DFT (PBEsol) gives Rb3K2AgSb2 in R-3m an atomic volume of 38 Å³ per atom. r²SCAN shifted to the HSE06 gap gives RbPbClF$_2$ in Cmcm a n (E ∥ a, λ = 589 nm) of 1.75, a refractive index n along [010] at λ = 589 nm of 1.75 and a real part of the refractive index for E ∥ c at 589 nm of 1.77. r²SCAN+rVV10 gives La2AuAs in Cmcm a 5d-projected electron count per La site in the occupied bands of 2.1, a 4f-projected electron count per La site in the occupied bands of 0.2, a La 4f-band center vs. E$_F$ (occupied states) of -2.08 eV, a 5d-projected electron count per Au site in the occupied bands of 9.5, an Au 5d-band center vs. E$_F$ (occupied states) of -4.95 eV and a 4s-projected electron count per As site in the occupied bands of 1.5. r²SCAN+rVV10 gives GeTe$_3$ in Pmm2 a g(E$_F$) of 0.35 per eV per atom. r²SCAN shifted to the HSE06 gap gives CeTi$_2$O$_6$ in C2/c a direct absorption edge (α = 1 μm⁻¹) of 3.24 eV, a computed onset energy in excess of the band gap E$_g$ of 0.04 eV, a direct absorption edge (α = 10 μm⁻¹) of 3.38 eV, a direct-transition absorption coefficient α(589 nm) of 0.00 per μm and a η$_{max}$ of an ideal 0.5 μm thick solar cell (direct transitions only) of 2.6 %. DD-r²SCANH with spin-orbit coupling predicts that In$_2$TeO$_6$ in P321 has a smallest vertical gap relative to the band gap E$_g$, both from DD-r2SCANH of 0.00 eV. HSEsol predicts that CsMgIrCl6 in P312 (remark: doubtful) has a directional harmonic mean hole mass ⟨1/m$_h$*⟩⁻¹ of 3.133 m_0. DFT (r2SCAN) gives Mg$_3$Ag$_3$AuZn$_2$ in P$\bar{6}$2m a DOS at E$_F$ with SOC of 0.26 per eV per atom. DFT (r2SCAN) gives Sn substituting for Al in L12 TiAl3 in Pm-3m (1 in 24) a unit-cell parameter a of 3.977 angstrom, a doped-site bond distance d$_{avg}$, averaged over the 12 nearest neighbours of 2.870 angstrom and a relative change in volume per atom of 1.583 %. r²SCAN+rVV10 gives NaHg$_2$F$_8$ in C2/m a DOS at E$_F$ with SOC of 0.31 per eV per atom. PBEsol with the coupling to phonons predicts that La$_2$Au$_3$In$_5$ in Cmc2$_1$ has a Sommerfeld coefficient of 14.69 mJ/(mol K²). DFT (r2SCAN) gives AgAl$_3$O$_5$ in P$\bar{1}$ an atomic volume of 10 Å³ per atom. DFT (r2SCAN) gives Mg5Si2O8F2 in P21/c (at 600 K) a 50% thermal conductivity accumulation frequency of 97 1/cm and a 90% thermal conductivity accumulation frequency of 239 1/cm. DFT (r2SCAN) gives Ba$_2$CuSe$_3$ in Immm a magnetic moment of 0.0 μB per atom. HSEsol predicts that tetragonal Nb$_5$Ge$_3$ (at 5 gigapascals) has a computed band gap of 0.0 eV. Measurements on Nb5Ge3 (I4/mcm) at ambient pressure find a band gap of 0 eV (a metal, no gap). hybrid DFT (HSE06) gives LaCuGa2Al in I-4m2 an atomic volume of 19 Å³ per atom. r²SCAN, of the electrons alone, at long wavelengths gives Ag2MgSiS4 in Pc a double refraction of 0.070 and an optical index n of 2.284. r²SCAN+U predicts that FeTa2S6 in P-31m has a magnetic moment of 0.0 μB per atom. r²SCAN+rVV10 predicts that ordered Ga$_{0.125}$Al$_{0.875}$P in F$\bar{4}$3m has a computed band gap of 1.9 eV. r²SCAN+rVV10 gives MnTi$_2$S$_6$ in P$\bar{3}$m1 a bulk-to-shear modulus ratio of 1.39, a longitudinal sound velocity v$_L$ of 4.90 km s⁻¹, a transverse sound velocity of 2.97 km s⁻¹, an average acoustic velocity of 3.28 km s⁻¹, a Debye temperature T$_D$ of 367 K and a κ$_{min}$ of 0.85 W m-1 K-1. hybrid DFT (HSE06) predicts that C$_{13}$H$_{16}$N$_4$O$_4$S in P$\bar{1}$ has a computed band gap of 2.7 eV. DFT (r2SCAN) predicts that La$_6$CS$_5$ in C2/m has a resistivity–mean free path product along the worst axis of 21.8 ×10⁻¹⁶ Ω m². DFT (r2SCAN) gives AgZnGaSe3 in Cm a r2SCAN-BTE phonon thermal conductivity at 300 K, maximised over all directions of 2.68 W m-1 K-1. DFT (r2SCAN) gives Cu$_5$As in Cmmm a PDOS(E$_F$) of copper 3d orbitals per eV per atom of Cu of 0.12, a PDOS(E$_F$) of arsenic 4s orbitals per eV per atom of As of 0.041 and a PDOS(E$_F$) of arsenic 4p orbitals per eV per atom of As of 0.55. DFT (r2SCAN) predicts that PbNi$_2$Cl$_6$ in P$\bar{3}$1m has a density of 4.237 g cm⁻³, a mean distance to the closest neighbouring atom of 2.455 angstrom, a unit-cell parameter a of 6.250 angstrom, a lattice parameter c of 6.226 angstrom and an average distance from the Ni site to its 6 nearest neighbors of 2.399 angstrom. r²SCAN+U gives Bi3CoO6 in Cmc21 a c-axis hole effective mass of 1.9 m_0, a hole eff. mass (a direction) of 14 m_0 and an effective mass of holes in the b direction of 45 m_0. r²SCAN with HSE06 band edges gives O on As's site in BaMgAsF in P4/nmm (in the growth that favours it most) a formation energy ΔE$_f$ with the Fermi level at the center of the bandgap of 1.01 eV. DFT (PBEsol) predicts that a Si dopant on a Ga site (SiGa) (site 1 of 5) in Ga$_5$Al$_3$P$_3$As$_5$ in P3m1 (1 in every 15 substituted) (remark: doubtful) has a computed largest eigenvalue gap in the neighborhood of the Fermi level of 0.382 eV. DFT (r2SCAN) gives MgZn$_{11}$Al in C2/m an elastic stiffness constant C$_{44}$ of 32.4 GPa, an elastic stiffness constant C$_{55}$ of 37.1 GPa, an elastic stiffness constant C$_{66}$ of 35.9 GPa, an elastic stiffness constant C$_{15}$ of -1.6 GPa, an elastic stiffness constant C$_{25}$ of 1.7 GPa and an elastic stiffness constant C$_{35}$ of -1.3 GPa. DFT (PBEsol) predicts that Al$_2$B$_3$N$_4$Sb in Imm2 has a minimum optical phonon frequency ω$_{min}$ at the Γ point (imaginary modes negative) of 66.28 1/cm. DFT (r2SCAN) gives GaSe2 in P1 an atomic volume of 26 Å³ per atom. r²SCAN+rVV10 gives Sr$_3$ZnBi in C2/m a magnetic moment of 0.0 μB per atom.